Ti-Co-Ir-Bi compound Ti₄Co₃IrBi₄ [No. 215] by TASK → median of the optical transition energies 3.038 eV
strontium lead hafnium oxide (SrPbHf₂O₆) [No. 51], Pmma ordering, 33% unlike pairs by DFT-r2SCAN → median of the optical transition energies 7.663 eV, ΔE vs. Imm2 order 0.037 meV/atom
Pd2PtCd2O8 [C2/m], on the lattice of Pd2PtZn2O8 by DFT-r2SCAN → median of the optical transition energies 4.618 eV